{"formula": "Na2CrF4", "sg": "P2_1/c, No. 14", "xc": "MACE-MPA-0 (machine-learned potential)", "conventional cell volume (14 atoms) [Å³]": 193.3}
{"formula": "Mg8Pb3Ge", "sg": "Pm-3m, No. 221", "xc": "PBEsol", "cell volume V [Å³]": 302.2, "number of atoms in the cell": 12}
{"formula": "BaSrGe4As4", "sg": "P2/m, No. 10", "xc": "rVV10", "unit cell volume [Å³]": 263.7, "number of formula units Z": 1}
{"formula": "MgSnSe2", "sg": "P4/nmm, No. 129", "xc": "rVV10", "unit cell volume (Z = 2) [Å³]": 235.4}
{"formula": "SbAsTe3", "sg": "P1, No. 1", "xc": "PBEsol", "unit cell volume (Z = 4) [Å³]": 622.8}
{"formula": "LiNbO3-type magnesium titanate", "xc": "PBE", "unit-cell volume (hexagonal axes, Z = 6) [Å³]": 315.0}
{"formula": "TiGeRuO6", "sg": "P21/c", "xc": "r2SCAN", "unit cell volume [Å³]": 364.7, "number of atoms in the cell": 36}
{"formula": "Al7P2As5", "sg": "R3m, No. 160", "xc": "LDA", "unit cell volume (hexagonal axes, 42 atoms) [Å³]": 908.8, "volume per atom [Å³]": 21.64}
{"formula": "cubic ruthenium diselenide", "xc": "PBEsol", "cell volume (12 atoms) [Å³]": 207.2}
{"formula": "Hf6In2N", "sg": "P-3m1, No. 164", "xc": "PBEsol", "unit cell volume (Z = 1) [Å³]": 170.7}
{"formula": "Sn4S5Te3", "sg": "R3m, No. 160", "xc": "r2SCAN", "unit cell volume (hexagonal axes) [Å³]": 1004, "number of atoms in the cell": 36}
{"formula": "NbSiC2", "sg": "P3m1, No. 156", "xc": "PBEsol", "unit cell volume [Å³]": 145.4, "number of formula units Z": 3}
{"formula": "MgCoSn4", "sg": "I4/mcm, No. 140", "xc": "r2SCAN", "unit cell volume (Z = 4) [Å³]": 521.3}
{"formula": "LuCoGa5", "sg": "P4/mmm, No. 123", "xc": "PET-OMat-S (machine-learned potential)", "volume of the conventional unit cell (7 atoms) [Å³]": 119.2}
{"formula": "HfZr7", "sg": "Immm, No. 71", "xc": "r2SCAN", "unit cell volume [Å³]": 369.3, "number of formula units Z": 2}
{"formula": "CsVMo2O8", "sg": "P-3m1, No. 164", "xc": "PBE", "unit cell volume (Z = 1) [Å³]": 238.4}
{"formula": "Mg2NbAg3", "sg": "P4/mmm, No. 123", "xc": "HSE06", "volume of the conventional unit cell (6 atoms) [Å³]": 107.4}
{"formula": "CdCl2-type nickel dioxide", "xc": "LDA+U", "conventional cell volume (hexagonal axes) [Å³]": 85.12, "number of atoms in the cell": 9}
{"formula": "TaMo", "sg": "Cmmm, No. 65", "xc": "EAM (force field)", "unit-cell volume [Å³]": 66.55, "number of formula units Z": 2}
{"formula": "Hf2GaN", "sg": "P63/mmc", "xc": "MACE-MPA-0 (machine-learned potential)", "volume of the unit cell [Å³]": 123.9, "number of formula units Z": 2}
{"formula": "In3PSb2", "sg": "P3m1, No. 156", "xc": "PET-OMAD-S (machine-learned potential)", "conventional cell volume [Å³]": 188.2, "number of formula units Z": 1}
{"formula": "BaCaTi2O6", "sg": "P4mm, No. 99", "xc": "PBE", "unit cell volume [Å³]": 130.4, "number of formula units Z": 1}
{"formula": "Bi2Hg3S2Cl8", "sg": "C2/m", "xc": "revPBE", "unit-cell volume (Z = 2) [Å³]": 933.0}
{"formula": "PbNiCo2O4", "sg": "P2/m, No. 10", "xc": "PBE", "volume of the conventional unit cell (8 atoms) [Å³]": 91.40}
{"formula": "Heusler LiNi2Sn", "xc": "r2SCAN", "volume of the conventional unit cell [Å³]": 209.8, "number of atoms in the cell": 16}
{"formula": "BiInSe2", "sg": "R-3m", "xc": "r2SCAN+rVV10", "volume of the unit cell (hexagonal axes, Z = 6) [Å³]": 683.0}
{"formula": "As2Se2S", "sg": "Pnma, No. 62", "xc": "r2SCAN+rVV10", "cell volume V (20 atoms) [Å³]": 469.6}
{"formula": "Ca2Sb", "sg": "P4/nmm", "xc": "SevenNet-l3i5 (machine-learned potential)", "volume of the unit cell (6 atoms) [Å³]": 193.7, "volume per atom [Å³]": 32.28}
{"formula": "fluorite-type magnesium fluoride", "xc": "PBEsol", "volume of the unit cell (Z = 4) [Å³]": 120.4}
{"formula": "Zr2Ti3Al", "sg": "R-3m, No. 166", "xc": "PBEsol", "cell volume (hexagonal axes, 18 atoms) [Å³]": 331.8}
{"formula": "B2CO", "sg": "I-42d, No. 122", "xc": "SevenNet-l3i5 (machine-learned potential)", "unit cell volume [Å³]": 99.41, "number of atoms in the cell": 16}
{"formula": "EuNd2Se4", "sg": "I-42d, No. 122", "xc": "PBE+U", "conventional cell volume (Z = 4) [Å³]": 737.5}